According to r²SCAN, β-K2SO4-type Ba₂SiO₄ has a Fröhlich effective mass for holes of 4.8 m_0 and a Frohlich mass (electron) of 0.72 m_0.

At the r²SCAN level, beta-FeSi₂ shows a Fröhlich effective mass for holes of 0.27 m_0 and a Frohlich mass (electron) of 5.7 m_0.

According to r²SCAN, ordered Ga₀.₅Al₀.₅Sb (R3m, #160) has a Fröhlich effective mass for holes of 0.35 m_0 and a Frohlich mass (electron) of 0.065 m_0.

According to r²SCAN, scheelite-type VYO₄ has a Fröhlich effective mass for holes of 3.0 m_0 and a Frohlich mass (electron) of 3.8 m_0.

At the r²SCAN level, wurtz-stannite SnCdAg₂S₄ shows a Fröhlich effective mass for holes of 0.81 m_0 and a Frohlich mass (electron) of 0.14 m_0.

At the r²SCAN level, ordered In₀.₅Al₀.₅Sb (I4̄2d, #122) shows a Fröhlich effective mass for holes of 0.36 m_0 and a Frohlich mass (electron) of 0.067 m_0.

At the r²SCAN level, Sn₂CdMgAs₄ (I4̄, #82) shows a Fröhlich effective mass for holes of 0.31 m_0 and a Frohlich mass (electron) of 0.051 m_0.

According to r²SCAN, Zn₂Ba₂AsPO (Cm, #8) has a Fröhlich effective mass for holes of 0.67 m_0 and a Frohlich mass (electron) of 0.38 m_0.